Computed values

SrMnSbF in P4/nmm, (101) surface, ending in Sb over MnF, from the bulk band edges | r2SCAN meta-GGA | valence band maximum below the vacuum level: 4.57 eV
orthorhombic perovskite TbScO$_3$, evaluated at temperature T = 600 K | r2SCAN meta-GGA | frequency at which the normalised accumulated lattice thermal conductivity reaches 50%: 59 cm⁻¹ | frequency at which the normalised accumulated lattice thermal conductivity reaches 90%: 337 cm⁻¹
(10$\bar{1}$0) hexagonal BiZr$_4$Te$_3$ surface in P$\bar{6}$m2, hexagonal | r²SCAN+D4 | surface energy: 0.93 J/m^2
trigonal K$_4$MnMo$_4$O$_{15}$ in P$\bar{3}$, trigonal | r²SCAN+U | EFG V$_{zz}$ (Mn): 0.32 ×10²¹ V/m² | (V$_{xx}$ − V$_{yy}$)/V$_{zz}$ at the Mn site: 0.00 | magnitude of the Mn quadrupole coupling constant: 2.57 MHz | position of the highest-frequency peak in the manganese NQR spectrum: 0.770 MHz
hexagonal PbHgO$_3$ in P6$_3$/mmc, hexagonal | HSE06 with spin-orbit coupling | bandgap calculated using HSE06 with SOC: 0.06 eV | E$_{inv}$ (HSE06, negative for inverted bands): 0.06 eV
NbIrP in P-62m | r2SCAN meta-GGA | phonon resistivity ρ$_{ph}$ perpendicular to c at T = 300 K: 217.6 μΩ·cm | phonon-induced electrical resistivity in the c direction at 300 K: 185.4 μΩ·cm | electron-phonon interaction constant lambda: 0.906 | 300 K electron mean free path: 1.832 nm
monoclinic ZnSnSbAs in Cc, monoclinic, niobium-on-tin substitution ($\mathrm{Nb_{Sn}}$) | r²SCAN+rVV10 with HSE06 band edges | E(0/-) - E$_{VBM}$: 0.33 eV | E$_{CBM}$ - E(0/-): 0.19 eV
monoclinic RuOF in P2$_1$/c, monoclinic | r2SCAN meta-GGA | interband ε$_2$ at 3 eV: 5.1 | interband ε$_2$ at 5 eV: 2.4
orthorhombic SrMnO$_2$I in Cmcm, orthorhombic, evaluated at temperature T = 600 K | r²SCAN+U | frequency at which the normalised accumulated lattice thermal conductivity reaches 50%: 129 cm⁻¹ | frequency at which the normalised accumulated lattice thermal conductivity reaches 90%: 509 cm⁻¹
tetragonal Au$_2$AgIn in I$\bar{4}$m2, tetragonal | r2SCAN meta-GGA | theoretical bandgap energy: 0.00 eV
rhombohedral Sb$_2$Se$_3$ in R$\bar{3}$c, rhombohedral | HSE06 hybrid DFT | theoretical bandgap energy: 0.34 eV [experiment: Sb2Se3 (Pnma): band gap 1.2 eV (300 K)]
trigonal RhSCl in P3m1, trigonal | r²SCAN+rVV10 | closest Rh–S contact distance: 2.29 Å | closest Rh–Cl contact distance: 2.51 Å
tetragonal Nb$_5$Ir$_4$Zn in P4/mmm, tetragonal | r2SCAN meta-GGA | bulk elastic modulus: 235 GPa
orthorhombic NbMo$_5$PtIr in Pmm2, orthorhombic | DFT (PBEsol) | average volume per atom: 15.4 A^3/atom
monoclinic NiMnV$_4$O$_{12}$ in C2, monoclinic | r²SCAN+U shifted to the HSE06 gap | long-wavelength refractive index: 2.16 | optical dielectric constant: 4.66 | 589 nm refractive index: 2.29 | static electronic birefringence: 0.160 | birefringence Δn at 589 nm: 0.221 | photon energy hν at the 1 per micron onset of direct absorption: 2.75 eV
K4PaPu3Te8 in R-3m | r²SCAN+rVV10 | average volume per atom: 36.7 A^3/atom